DFT results

NaLiZn$_{3}$O$_{4}$ [Cm] by r²SCAN -> ΔE$_{hull}$ 10 meV/atom, atomisation energy per atom 3.72 eV/atom, density 4.71 g/cc